DFT results

[r2SCAN+SOC] CdPdMnTi (space group Pmmm, #47), +1.5% (010) biaxial strain (remark: doubtful): D(E) averaged from about 0.2 eV below to about 0.2 eV above EF = 0.684 states/eV per atom, largest on-site spin moment = 3.404 μ_B, largest orbital moment magnitude on any atom = 0.019 μ_B
[DFT-PBEsol] Zn6NiIrBa2 (space group R-3m, #166), -2% [1-100] uniaxial strain: D(E) averaged from about 0.2 eV below to about 0.2 eV above EF = 0.443 states/eV per atom, total energy per atom referenced to zero strain = 1.091 meV per atom, σ (uniaxial, tension positive) = -0.824 GPa
[DFT (LDA)] WNb2HfN4 (space group Pmm2, #25): D(E) averaged from about 0.2 eV below to about 0.2 eV above EF = 0.232 states/eV per atom
[r2SCAN+D3(BJ)] ZnSe (space group P63/mmc, #194): D(E) averaged from about 0.2 eV below to about 0.2 eV above EF = 0.077 states/eV per atom, energy per atom referenced to the R-3m structure = 147.0 meV per atom
[hybrid DFT (HSE06)] Ta3NbW2Ag2 (space group Pmm2): D(E) averaged from about 0.2 eV below to about 0.2 eV above EF = 0.668 states/eV per atom
[hybrid DFT (HSE06)] Sc3MgO (space group Pm-3m, #221): D(E) averaged from about 0.2 eV below to about 0.2 eV above EF = 0.426 states/eV per atom, polycrystalline shear modulus in the Voigt-Reuss-Hill approximation = 70.33 GPa, Hill-averaged Young's modulus = 167.7 GPa, elastic constant C11 = 162.6 GPa, elastic constant C12 = 55.05 GPa, elastic constant C44 = 84.17 GPa
[HSE12] (010)-oriented NiCoZr2 surface (space group P21/m, #11), slab thickness = 8.0 Å: D(E) averaged from about 0.2 eV below to about 0.2 eV above EF = 0.492 states/eV per atom
[hybrid DFT (HSE06)] rock-salt GaP (space group Fm-3m, #225): D(E) averaged from about 0.2 eV below to about 0.2 eV above EF = 0.466 states/eV per atom, mean magnitude of the group velocity on the Fermi surface = 8.663 10⁵ m/s